Simulation summary

Within r2SCAN+rVV10, Re(0001) on Nb2C(0001) (anti-CdI2 structure) is found to have an ideal work of separation (W_sep) of 5.50 J/m², a Wad (capped at 2γ_metal) of 5.50 J/m², a contact angle of 44 degrees and an interfacial distance of 2.37 Å. Within r2SCAN+rVV10, LaMg₃(111)/RuTe₂(111) (remark: this method failed a lab check: work of separation) is found to have a separation work of 3.33 J/m². Within r2SCAN+rVV10, Fe(110) on CaF2(110) (fluorite structure) (remark: this method failed a lab check: a work of adhesion's change between two substrates) is found to have an ideal work of separation (W_sep) of 0.63 J/m², a Wad (capped at 2γ_metal) of 0.63 J/m² and a contact angle of 141 degrees. CaAgP(101̄0)/BaAl₂Te₄(100) was studied in r2SCAN+rVV10, where its separation work equals 0.88 J/m², its shortest interatomic distance across the interface equals 2.38 Å and its interfacial dipole equals -1.06 eV. Within r2SCAN+rVV10, Cmc21 MoP2(111) on P63/mmc PtSb(10-10) is found to have a separation work of 1.23 J/m², a shortest interatomic distance across the interface of 2.29 Å and a Φ(MoP₂) − Φ(PtSb) of 0.19 eV. NbSb₂(001)/Zr₃GeO₈(001) was studied in r2SCAN+rVV10 (remark: this method failed a lab check: work of separation), where its separation work equals 1.78 J/m². Within r2SCAN+rVV10, BaSe(100)/CaZn₂P₂(0001) is found to have a separation work of 0.67 J/m², a shortest interatomic distance across the interface of 2.53 Å and an interfacial dipole of -1.37 eV. Within r2SCAN+rVV10, Ta(100)/BaCu₂O₂(112) (remark: this method failed a lab check: work of separation) is found to have a separation work of 2.85 J/m². Within r2SCAN+rVV10, Ga₄GeO₈(001)/Ho₂O₂Se(011̄1) is found to have a separation work of 1.18 J/m², a shortest interatomic distance across the interface of 1.85 Å and an interfacial dipole of 0.682 eV. Within r2SCAN+rVV10, Sb₂Te₃(0001)/SnS₂(0001) is found to have a separation work of 0.24 J/m², a shortest interatomic distance across the interface of 3.58 Å and an interfacial dipole of -0.53 eV. Within r2SCAN+rVV10, Ni₂In₃(101̄0)/Ti₂AlC(0001) is found to have a separation work of 3.69 J/m², a shortest interatomic distance across the interface of 2.53 Å and a Φ(Ni₂In₃) − Φ(Ti₂AlC) of -0.545 eV. Within r2SCAN+rVV10, Mo₂B(001)/GaP(100) (remark: this method failed a lab check: work of separation) is found to have a separation work of 3.73 J/m². Pm-3m LaPd3(111) on F-43m BAs(111)A, fit 3 was studied in r2SCAN+rVV10 (remark: this method failed a lab check: work of separation), where its separation work equals 2.28 J/m². Ho₂O₂Se(0001)/FeAs₂(010) was studied in r2SCAN+rVV10, where its separation work equals 0.519 J/m², its shortest interatomic distance across the interface equals 1.87 Å and its interfacial dipole equals -1.01 eV. Ca(111)/KErS₂(0001) was studied in r2SCAN+rVV10 (remark: this method failed a lab check: work of separation), where its separation work equals 0.140 J/m². Sc₂S₃(001)/InGaAs₂(100) [zincblende (110)] was studied in r2SCAN+rVV10, where its separation work equals 0.47 J/m², its shortest interatomic distance across the interface equals 2.75 Å and its interfacial dipole equals -0.22 eV.